Simulation summary

Formula  Symmetry  Method  B0 [GPa]
Ru₂Mg₂Ge  P4/mbm  r2SCAN  124
Sn₃CaTe₄  P4/mmm  r²SCAN+rVV10  45
ZnCuYP₂  P3m1  r2SCAN  99
Cr₂Y₂Si₂C  C2/m  r2SCAN  105
Pt₄Ge₂SiB  P2₁  PBEsol  163
V₄Ca₆KO₁₇  C2/m  r²SCAN+U  73
SnSO₄  P1̄  r²SCAN+rVV10  28
PtPd₂Y₃Li₃Si₃  Imm2  PET-OMAD-S (machine-learned potential)  101